First-principles data

Calculations on CuTlS₂ [P-4m2] with r²SCANh (remark: doubtful: the k-points may have missed a band edge, or a crossing of bands) yield a calculated bandgap energy of 0.27 eV.
Calculations on Ba₇Pd(BO₃)₆ [R-3] with r2SCAN meta-GGA yield a single-crystal elastic constant C11 of 100 GPa, a single-crystal elastic constant C12 of 38.6 GPa, a single-crystal elastic constant C13 of 60.4 GPa, a single-crystal elastic constant C33 of 138 GPa, a single-crystal elastic constant C44 of 32.0 GPa and a single-crystal elastic constant C14 of -0.4 GPa.
Calculations on BaMnZnF₆ [P312] with r2SCAN meta-GGA yield an effective mass of electrons of 0.53 m0.
With r2SCAN meta-GGA, we obtain for Hf₃Nb₃Si₂ [R32] ((1,1) superlattice) a D_calc of 10.13 g cm⁻³, a mean nearest-neighbour distance of 2.678 angstrom, a cell length a of 7.383 angstrom, a c of 9.063 angstrom, an average bond length from Nb to its 14 closest atoms of 3.029 angstrom and an average bond length from Hf to its 14 closest atoms of 3.043 angstrom.
Calculations on a cubic GaAs(110)/TiO₂(112) (I4₁/amd) junction with r²SCAN+rVV10 with HSE06 band edges yield a ΔEv (GaAs relative to TiO₂) of 3.35 eV and a ΔEc (GaAs relative to TiO₂) of 1.06 eV.
With HSE06 hybrid DFT, we obtain for W6PdIr [Pm-3] a N(E) within ~0.4 eV of EF of 0.717 states/eV per atom.
With AM05, we obtain for Sr₂IBr₃ [P-4m2] a calculated bandgap energy of 3.69 eV.
With r²SCAN+rVV10, we obtain for La₄SeS₃ [Pm-3m] an unscreened plasma energy of the conduction electrons of 5.70 eV, a lowest plasmon frequency of 11.75 eV, a −ε′/ε″ (633 nm) of 1.4, a solar absorptance of an opaque sample of 38 %, a daylight transmittance of a 10 nm film of 76 % and an average imaginary part of the interband relative permittivity (800–2500 nm) of 3.6.
With r2SCAN meta-GGA, we obtain for a-Co–B (72 at.% Co and 28 at.% B) (remark: a learned potential made the glass) a harmonic heat capacity at 100 K of 0.221 J/(g K), a harmonic heat capacity at 150 K of 0.323 J/(g K), a harmonic heat capacity at 200 K of 0.387 J/(g K), a harmonic heat capacity at 250 K of 0.430 J/(g K), a harmonic heat capacity at 300 K of 0.458 J/(g K) and a harmonic heat capacity at 400 K of 0.492 J/(g K).
With r2SCAN meta-GGA, we obtain for CaAgVO₄ [P2₁/m] a ΔHf of -2.32 eV per atom.
With r²SCAN+rVV10, we obtain for TbTe₃ (terbium tritelluride) [Cmcm] a density of electronic states at εF of 0.20 per eV per atom.
With HSE06 hybrid DFT, we obtain for a copper dopant on a tantalum site (Cu_Ta) in melt-quenched amorphous TaO (atomic ratio Ta:O = 28.6:71.4) (averaged over sites) (remark: this method failed its lab check; a learned potential made the glass; often metastable) a (−/2−) charge transition level above the VBM of 2.26 eV and a (−/2−) charge transition level below the CBM of 2.62 eV.
Calculations on NbTa₃ [Immm] (pressurized to 8 GPa) with r2SCAN meta-GGA yield a N(E) within ~0.2 eV of EF of 1.227 states/eV per atom and a mean carrier speed at the Fermi energy of 4.902 10⁵ m/s.
With MS0, we obtain for C₆H₁₀Cl₄N₄Pt [P-1] (pressurized to 2 GPa) an effective mass of electrons of 2.53 m0.
With r2SCAN meta-GGA, we obtain for ZrMn [Fd-3m] a magnetic polarization J of 0.065 T and a Fermi-level spin polarization of 3 %.
With r2SCAN meta-GGA, we obtain for Sc₂W₃Si₄ [P2₁/c] a volume-normalized absorption cross section of a small nanosphere in water (400–700 nm) of 13 μm²/μm³ and a volume-normalized absorption cross section of a small nanosphere in water (700–1350 nm) of 4.7 μm²/μm³.